DFT results

## ZnSbO2Cl [P21/m]
r²SCAN+rVV10 results
electric field gradient (EFG) Vzz at zinc nuclei: 4.19 ×10²¹ V/m²
(Vxx − Vyy)/Vzz at the Zn site: 0.68
Zn quadrupolar coupling magnitude: 12.4 MHz
highest pure quadrupole resonance frequency of zinc: 3.45 MHz
electric field gradient (EFG) Vzz at antimony nuclei: -31.2 ×10²¹ V/m²
(Vxx − Vyy)/Vzz at the Sb site: 0.19

## Zr2Pt2GaSb [I-42d], interstitial H
HSE06 hybrid DFT results
charge-state transition level (+1/-1) referenced to the VBM: 0.96 eV
charge-state transition level (+1/-1) under the CBM: 0.44 eV

## Ti9N [Cmmm]
r2SCAN meta-GGA results
magnetic moment per atom: 0.00 μB/atom

## Hg3S2Se [P63mc]
r²SCAN+D3(BJ)-ATM results
heat of formation: -0.25 eV per atom

## Sn3Cu3Ag [I4mm]
MACE-MPA-0 (machine-learned potential) results
min. optical phonon freq. at Γ (imag. as negative): 28.09 cm-1

## amorphous Ge3Se2S5
r²SCAN with HSE06's shift results
remark: a learned potential made the glass; this method failed a lab check: Tauc gap, between like materials
theoretical Tauc-plot optical bandgap: 1.98 eV

## (110)-oriented Sb3O4Cl surface [P2/c], Sb-terminated, with O beneath
r2SCAN meta-GGA results
vertical relaxation of surface antimony (negative towards the centre of the slab): -0.35 Å

## Cr12O17S [C2]
r²SCAN+U results
highest magnetic moment on any atom: 2.42 Bohr magnetons
magnetisation μ0M: 0.00 T
min(E_non-FM) − EFM: -42 meV per magnetic atom

## Li5PS4F2 [Amm2]
r2SCAN meta-GGA results
me* along a: 0.42 mₑ
b-axis electron effective mass: 0.72 mₑ
electron m* (∥ c): 3.6 mₑ

## Ba2LaBiO6 [C2/m], electrons
HSE06 + spin-orbit coupling results
Seebeck coefficient (1e+18 cm⁻³ doping, 900 K): -594 μV K⁻¹
Seebeck coefficient (1e+19 cm⁻³ doping, 900 K): -398 μV K⁻¹
Seebeck coefficient (1e+20 cm⁻³ doping, 900 K): -223 μV K⁻¹
Seebeck coefficient (1e+21 cm⁻³ doping, 900 K): -94 μV K⁻¹

## PtIrRhZr [Pmmm]
r2SCAN meta-GGA results
theoretical band gap Eg: 0.00 eV

## ZnLa2Ge [Fm-3m]
HSE06 hybrid DFT results
remark: without LO-TO splitting
highest-frequency Γ mode without LO–TO splitting: 138 cm-1

## Au(111) on Y2Si2O7(111) (thortveitite structure)
r²SCAN+rVV10 results
remark: this method failed a lab check: a work of adhesion's change between two substrates
work of separation W_sep: 0.680 J/m^2
interfacial work of adhesion (bounded above by 2γ of the metal): 0.678 J/m^2
angle of contact: 117 °

## Hf2CN [P4/mmm]
r2SCAN meta-GGA results
root-mean-square Fermi speed ⟨v_F²⟩^(1/2): 9.74 10⁵ m/s
plasma frequency ωp along a: 6.41 eV
unscreened plasma frequency along b: 6.41 eV
ωp,c: 6.84 eV

## SrMg2Bi2(10-11) covered by trigonal Si3N4(10-10)
r²SCAN+rVV10 with HSE06 band edges results
hole barrier from the film into the substrate: -2.83 eV
electron barrier from the substrate into the film: 2.75 eV

## PtLi2Na2O4 [C2/m]
r²SCAN shifted to the HSE06 gap results
static refractive index n(0): 2.01
ε∞: 4.03
optical constant n at 589 nm: 2.08
long-wavelength birefringence: 0.187
Δn at 589 nm: 0.211
Abbe value: 20

## La4NiSb5 [P63/mmc]
r²SCAN+rVV10 results
remark: the magnetic order is undecided
magnetic moment per atom: 0.08 μB/atom

## NbW3 [P4/mmm]
MACE-MPA-0 (machine-learned potential) results
min. optical phonon freq. at Γ (imag. as negative): 123.7 cm-1

## Rb2LiGaBr6 [Fm-3m]
r²SCAN+rVV10 results
mean atomic volume: 28.7 A^3/atom

## AgHf [P4/nmm]
DFT (PBEsol) results
a-axis lattice constant: 3.395 Å
c-axis lattice parameter: 6.519 Å

## LaSb3O9 [Cmcm], Ni on the Sb site (NiSb), 8f site, fractional coordinates 0, 0.38, 0.59
r²SCAN with HSE06 band edges results
remark: further charges may be stable
charge-state transition level (0/-1) referenced to the VBM: 1.21 eV
charge-state transition level (0/-1) under the CBM: 2.30 eV
charge-state transition level (-1/-2) referenced to the VBM: 2.56 eV
charge-state transition level (-1/-2) under the CBM: 0.95 eV
charge-state transition level (-2/-3) referenced to the VBM: 3.28 eV

## AlCuPdNi [F-43m]
r2SCAN meta-GGA results
reflectance at a wavelength of 450 nm: 52 %
reflectance at a wavelength of 550 nm: 58 %
reflectance at a wavelength of 633 nm: 55 %
reflectance at a wavelength of 650 nm: 56 %

## Pt4Ca2Ge3 [Cmce]
r2SCAN meta-GGA results
plasma frequency: 4.02 eV
square root of the mean-square Fermi velocity: 4.95 ×10⁵ m/s
bulk resistivity × electron mean free path: 16.4 ×10⁻¹⁶ Ω m²
plasma frequency along the direction where it is lowest: 3.97 eV
maximum plasma frequency: 4.05 eV
figure of merit ρλ along the optimal transport axis: 15.9 ×10⁻¹⁶ Ω m²

## Al3PAs2 [Imm2], (001) in-plane biaxial strain of +1.5%
DFT (PBEsol) results
min. optical phonon freq. at Γ (imag. as negative): 94.46 cm-1
direction-averaged lattice contribution to the thermal conductivity at 300 K: 42.93 W/(m K)
mean phonon thermal conductivity κph at 300 K, excluding phonon-isotope scattering: 42.93 W/(m K)